{"formula": "CrO2", "sg": "R3m, no. 160", "xc": "rVV10", "cell volume (hexagonal axes, Z = 3) [Å³]": 87.96}
{"formula": "orthorhombic perovskite YGaO3", "xc": "r²SCAN+rVV10", "unit cell volume (Z = 4) [Å³]": 217.8}
{"formula": "Pd3P2S8", "sg": "P-3m1, no. 164", "xc": "SCAN", "conventional cell volume [Å³]": 310.4, "number of atoms in the cell": 13}
{"formula": "zinc-blende SiGe", "sg": "F-43m", "xc": "Tersoff (force field)", "cell volume (8 atoms) [Å³]": 170.2}
{"formula": "ScGeSbTe4", "sg": "I-4m2", "xc": "DFT (PBE)", "volume of the conventional unit cell [Å³]": 439.5, "number of atoms in the cell": 14, "volume per atom [Å³]": 31.39}
{"formula": "SrAl2B2O7", "sg": "R32, no. 155", "xc": "MACE-MPA-0+D3(BJ) (machine-learned potential)", "volume of the conventional unit cell (hexagonal axes) [Å³]": 507.3, "number of atoms in the cell": 36, "volume per atom [Å³]": 14.09}
{"formula": "In7N3Sb2As2", "sg": "P1, no. 1", "xc": "DFT (PBEsol)", "conventional cell volume (Z = 1) [Å³]": 321.6, "volume per atom [Å³]": 22.97}
{"formula": "LaH2Br", "sg": "R-3m, no. 166", "xc": "DFT-LDA", "conventional cell volume (hexagonal axes, 24 atoms) [Å³]": 419.7}
{"formula": "Ti3Zn3O", "sg": "Fd-3m", "xc": "r2SCAN meta-GGA", "conventional cell volume [Å³]": 1481, "number of formula units Z": 16}
{"formula": "HgMnBr5", "sg": "P-1, no. 2", "xc": "r²SCAN+U+rVV10", "unit cell volume [Å³]": 407.7, "number of atoms in the cell": 14}
{"formula": "RuRhPt4Al6", "sg": "I4/mmm, no. 139", "xc": "HSE12", "cell volume V (24 atoms) [Å³]": 334.8, "volume per atom [Å³]": 13.95}
{"formula": "In4As2Se3", "sg": "P3m1, no. 156", "xc": "r²SCAN+rVV10", "unit-cell volume [Å³]": 495.7, "number of atoms in the cell": 18, "volume per atom [Å³]": 27.54}